r2SCAN+U run on triclinic V3TiO8 [No. 1] finished: bulk-to-shear modulus ratio = 2.77, longitudinal speed of sound = 8.00 km s⁻¹, transverse speed of sound = 3.95 km s⁻¹, average sound velocity = 4.43 km s⁻¹, Debye characteristic temperature = 583 K, minimum lattice thermal conductivity = 1.7 W/m·K
DFT-r2SCAN run on Dy2IrAg [Fm-3m], (110) surface finished: surface formation energy = 1.2 J/m²